{"compound": "ordered Ga0.25Al0.75N", "space_group": "P-4m2, No. 115", "method": "PET-OMAD-S (machine-learned potential)", "remark": "without LO-TO splitting", "highest Γ-point phonon frequency [cm⁻¹]": 803}
{"compound": "ScHgCsSe3", "space_group": "Pnma, No. 62", "method": "r2SCAN+rVV10", "remark": "without LO-TO splitting", "highest Γ-point phonon frequency [cm⁻¹]": 269}
{"compound": "D022 niobium trialuminide", "method": "PBEsol", "remark": "without LO-TO splitting", "highest Γ-point phonon frequency [cm⁻¹]": 360}
{"compound": "β-tin", "experimental value": "highest zone-centre phonon 126.6 cm⁻¹ (β-Sn, Γ5 mode, zero-pressure value of fit to pressure data, Raman spectroscopy)", "method": "GFN1-xTB (tight binding)", "remark": "without LO-TO splitting", "highest Γ-point phonon frequency [cm⁻¹]": 207}